According to r2SCAN, AlMn2 (I4/mmm, no. 139) has a Wulff shape elongation of 1.07, an equilibrium crystal shape (ECS) flatness of 1, a weighted surface energy of the Wulff shape of 1.55 J/m², a formation energy at a particle size of 5 nm of -0.022 eV/atom and an equilibrium crystal shape (ECS) sphericity Ψ of 0.91.

According to r2SCAN, Mo5Ti (C2/m, no. 12) has a Wulff shape elongation of 1.01, an equilibrium crystal shape (ECS) flatness of 1, a weighted surface energy of the Wulff shape of 3.013 J/m², a formation energy at a particle size of 5 nm of 0.252 eV/atom and an equilibrium crystal shape (ECS) sphericity Ψ of 0.96.

At the r2SCAN level, Y6Te2S3 (C2/m, no. 12) shows a Wulff shape elongation of 1.01, an equilibrium crystal shape (ECS) flatness of 1.015, a Wulff area fraction of the main facet family of 65 %, a weighted surface energy of the Wulff shape of 0.60 J/m², a formation energy at a particle size of 5 nm of -1.607 eV/atom and an equilibrium crystal shape (ECS) sphericity Ψ of 0.81.

At the r²SCAN+rVV10 level, Pt2Mg5Sr (Immm, no. 71) shows a Wulff shape elongation of 1.01, an equilibrium crystal shape (ECS) flatness of 1.007, a Wulff area fraction of the main facet family of 24 %, a weighted surface energy of the Wulff shape of 0.97 J/m², a formation energy at a particle size of 5 nm of -0.412 eV/atom and an equilibrium crystal shape (ECS) sphericity Ψ of 0.96.

According to r2SCAN, IrCo7 (Fm-3m, no. 225) has a Wulff shape elongation of 1, an equilibrium crystal shape (ECS) flatness of 1, a Wulff area fraction of the main facet family of 52 %, a weighted surface energy of the Wulff shape of 2.399 J/m², a formation energy at a particle size of 5 nm of 0.230 eV/atom and an equilibrium crystal shape (ECS) sphericity Ψ of 0.95.

According to r2SCAN, Co3Ca2O8 (R-3m, no. 166) has a Wulff shape elongation of 1.02, an equilibrium crystal shape (ECS) flatness of 1, a weighted surface energy of the Wulff shape of 1.121 J/m², a formation energy at a particle size of 5 nm of -1.722 eV/atom and an equilibrium crystal shape (ECS) sphericity Ψ of 0.95.

At the r²SCAN+rVV10 level, Sn2Cu (Fm-3m, no. 225) shows a Wulff shape elongation of 1, an equilibrium crystal shape (ECS) flatness of 1, a weighted surface energy of the Wulff shape of 0.704 J/m², a formation energy at a particle size of 5 nm of 0.181 eV/atom and an equilibrium crystal shape (ECS) sphericity Ψ of 0.98.

At the r²SCAN+rVV10 level, Th13O14Te12 (P-3m1, no. 164) shows a Wulff shape elongation of 1 and a Wulff area fraction of the main facet family of 63 %.